According to HSE06+SOC, n-type carriers in LiGeNbO5 (No. 62) has a thermoelectric power (TEP) at 600 K with doping of 1e+18 per cubic centimetre of -751 μV/K, a thermoelectric power (TEP) at 600 K with doping of 1e+19 per cubic centimetre of -552 μV/K, a thermoelectric power (TEP) at 600 K with doping of 1e+20 per cubic centimetre of -354 μV/K and a thermoelectric power (TEP) at 600 K with doping of 1e+21 per cubic centimetre of -164 μV/K.
At the DFT (PBEsol) level, ordered Hf0.5Ti0.5Ge2 (No. 38) (-1.2% (001) biaxial strain) (remark: without LO-TO splitting) shows a highest phonon wavenumber at q = 0 (without LO–TO splitting) of 275 cm-1.
According to r2SCAN meta-GGA, ScRuGa3 (No. 221) has a shortest Ru–Ga bond length of 2.60 Å, a Ga–Ga nearest-neighbor distance of 2.72 Å and a shortest Sc–Ga bond length of 2.82 Å.
According to r2SCAN meta-GGA, Ba4SSe3 (R-3m) has a calculated energy gap of 2.40 eV.
At the r2SCAN meta-GGA level, Sc5InAl2 (I4/mcm) shows an intraband plasma frequency of 1.92 eV, a square root of the mean-square Fermi velocity of 2.12 ×10⁵ m/s, an electrical resistivity times electron MFP of 30.8 ×10⁻¹⁶ Ω m², a plasma frequency along the direction where it is lowest of 1.80 eV, a max. plasma freq. of 1.99 eV and a ρλ product along the best axis of 28.7 ×10⁻¹⁶ Ω m².
According to MS2, MgIrAgIn (No. 215) has a mean density of states in a window of roughly ±0.4 eV centred on EF of 0.357 states/eV per atom.
At the r2SCAN meta-GGA level, LaSeF (No. 194) shows a heat of formation of -3.35 eV/atom.
According to DFT (PBEsol), Hf4MoGe3 (No. 140) has a lowest zone-centre optic mode frequency (negative when imaginary) of 76.69 cm-1.
According to r2SCAN+U, MnVO3-II has a volume per atom of 10.0 A^3/atom.
At the r2SCAN meta-GGA level, the (110) surface of CuAuSn (I4/mmm) shows an E_vac − EF of 4.48 eV.
At the HLE16 level, a (110)-oriented surface of RbSnCl2I (No. 2) (4.6 Å thick) shows a VBM depth below vacuum of 7.35 eV.
According to r2SCAN meta-GGA, ScFe2BC (Cmcm) has a shortest Fe–C bond length of 1.80 Å, a shortest Fe–B bond length of 2.14 Å and a shortest Sc–C bond length of 2.34 Å.
At the r2SCAN+rVV10 level, P63/mmc Ti2AlC(0001) on F-43m BP(110) shows a shortest interfacial contact distance of 2.20 Å and an interfacial dipole energy of -0.54 eV.
At the r2SCAN shifted to the HSE06 gap level, CaPdO3 (No. 62) shows a refractive index n along [100] at λ = 589 nm of 4.55, an index of refraction for b-polarized light (589 nm) of 4.39 and a refractive index n in the crystallographic c direction at λ = 589 nm of 4.30.
At the r2SCAN meta-GGA level, Ba3AgAu3 (Imm2) shows a density of electronic states at εF of 0.65 per eV per atom.
At the r2SCAN meta-GGA level, LaFe2Al9 (No. 191) shows a bulk modulus B of 93 GPa.